Computed values

crystal; space group; functional; result
CuLaSeTe; R-3m; SevenNet-l3i5 (machine-learned potential); "volume of the conventional unit cell (hexagonal axes, 24 atoms) 660.1 Å³; volume per atom 27.50 Å³"
GeNiPdSi; Pmm2; r²SCAN; "conventional cell volume (4 atoms) 54.47 Å³; volume per atom 13.62 Å³"
ordered Sr0.5Ca0.5AuZn; P-3m1; r²SCAN; "unit cell volume 140.4 Å³; number of atoms in the cell 6"
Cl13Hf2Rb5; C2/m; r²SCAN; "cell volume (40 atoms) 1305 Å³; volume per atom 32.62 Å³"
H3Mg3Sb; Pm-3m; LDA; "cell volume 139.1 Å³; number of formula units Z 1"
F4Tl2Zn; I4/mmm; PET-MAD-S 1.6 (machine-learned potential); "volume of the unit cell 233.9 Å³; number of formula units Z 2; volume per atom 16.71 Å³"
In5La3O12; Ia-3d; HSE06; "unit-cell volume 2378 Å³; number of formula units Z 8; volume per atom 14.86 Å³"
Cl6HfTl2; R-3; r2SCAN+rVV10; "cell volume (hexagonal axes) 729.0 Å³; number of formula units Z 3"
RhHg2; Fm-3m; r²SCAN; "volume of the conventional unit cell 255.5 Å³; number of atoms in the cell 12; volume per atom 21.29 Å³"
Ag2Al3IrLu3; P-62m; r²SCAN; cell volume (Z = 1) 177.4 Å³
Cl6PtRu; Fdd2; r2SCAN+U; cell volume V (Z = 8) 1498 Å³
Cr3Mo4N7; C2/m; SevenNet-l3i5 (machine-learned potential); "cell volume V 266.2 Å³; number of atoms in the cell 28"
Cu4Hf2ScSi4; Immm; r²SCAN; volume of the unit cell (22 atoms) 322.7 Å³
AlNiZr; P-62m; PBEsol; "cell volume V 140.2 Å³; number of atoms in the cell 9"
Ca2GeI6; R-3m; HSE06+D3(BJ); unit cell volume (hexagonal axes, Z = 3) 990.1 Å³
AgAl2Ni; P2/m; SevenNet-0 (machine-learned potential); "unit-cell volume (4 atoms) 59.44 Å³; volume per atom 14.86 Å³"